Calculations on L12 Fe3Pt (space group Pm-3m) (-1.5% biaxial strain in the (111) plane) with DFT-HSE06 (remark: doubtful: the cells may be in different spin or electronic states, so their differences needn't come from the stated change) yield a lowest optical phonon at the zone centre (negative if imaginary) of 112.2 cm⁻¹.

With HLE16, we obtain for rhombohedral Bi6O8Se (space group #148) (in the unit cell of Bi6O8S) a mean electron effective mass of 0.53 m_e.

Calculations on orthorhombic Ge5Te4S (space group #44) with r²SCAN+rVV10 shifted to the HSE06 gap yield a refractive index at 589 nm (along a) of 5.62, a refractive index at 589 nm (along b) of 3.86 and a refractive index at 589 nm (along c) of 6.21.

Calculations on melt-quenched amorphous Zr0.74La0.2Y0.06O1.87 with r²SCAN with HSE06's shift (remark: a learned potential made the glass) yield a theoretical Tauc gap of 5.244 eV and a refractive index at 633 nm of 2.144.